{"compound": "ScYGaN3", "space_group": "P3m1", "system": "on the lattice of ScInGaN3", "method": "SCAN", "calculated direct gap Eg,dir [eV]": 2.110}
{"compound": "BaMnSi2O6", "space_group": "I4/m", "method": "r2SCAN+U", "crystal density [g/cm^3]": 3.92, "E_hull (compound itself excluded from the hull) [meV atom⁻¹]": 66}
{"compound": "orthorhombic CoRhGe", "space_group": "Cmcm, no. 63", "method": "PBEsol", "crystal density [g/cm^3]": 10.22, "total density of states (TDOS) at EF [per eV per atom]": 0.64}
{"compound": "rhombohedral sodium hexafluoroyttrate", "space_group": "R3, no. 146", "method": "r²SCAN", "static relative permittivity": 5}
{"compound": "Bi2GaO6", "space_group": "P42/mnm", "method": "r²SCAN", "mean atomic volume [Å³ per atom]": 13}
{"compound": "GeSi5N8", "space_group": "Pm", "system": "-1% biaxial strain in the (001) plane", "method": "PBEsol", "remark": "doubtful", "electron effective mass [mₑ]": 0.47}
{"compound": "cubic V₆RuOs", "space_group": "Pm-3, no. 200", "method": "r²SCAN", "calculated energy gap [eV]": 0.0}
{"compound": "D022 vanadium trialuminide", "space_group": "I4/mmm, no. 139", "system": "-0.8% [110] uniaxial strain", "method": "r²SCAN", "lowest optical phonon frequency at Γ (imaginary shown as negative) [1/cm]": 230.1}
{"compound": "tetragonal KIBr₂", "space_group": "P4/mmm, no. 123", "method": "r2SCAN+rVV10", "formation energy [eV/atom]": -1.0}
{"compound": "GeClF3", "space_group": "R3m", "method": "DD-r2SCANH with spin-orbit coupling", "calculated energy gap [eV]": 9.9}
{"compound": "Sr3Os2Tc2O12", "space_group": "C2", "system": "pair: Os Tc", "method": "a learned potential", "lowest antisite-pair formation energy from a machine-learning interatomic potential [eV]": 0.08, "relative energy of the lowest alternative ordering in a small cell (MLIP) [meV atom⁻¹]": 2}
{"compound": "1T-TiSe2", "space_group": "P-3m1", "system": "sheet, 3 layers", "method": "LDA", "cleavage energy [J/m²]": 0.3}
{"compound": "rhombohedral KBiCrOsO₆", "space_group": "R3, no. 146", "method": "r2SCAN+U", "magnetization M [Bohr magnetons per atom]": 0.0}
{"compound": "NbN", "space_group": "Fm-3m", "method": "WC", "average vF [10⁵ m/s]": 9.028}
{"compound": "orthorhombic disulfur dichloride", "space_group": "Fdd2, no. 43", "method": "r2SCAN+D4", "crystal density [g/cm^3]": 2.05, "E_hull (compound itself excluded from the hull) [meV atom⁻¹]": -57}
{"compound": "tetragonal copper(II) selenide", "space_group": "P4/nmm, no. 129", "system": "wavelength: 633, thickness: 10", "method": "r²SCAN", "a* (CIE 1976 L*a*b*)": 53, "b* (yellowness/blueness)": 10, "C* (CIE L*C*h)": 54, "planar-surface αs [%]": 39, "light transmittance τv of a layer of thickness 10 nm under daylight illumination [%]": 85, "hyperbolic bandwidth [eV]": 0.00}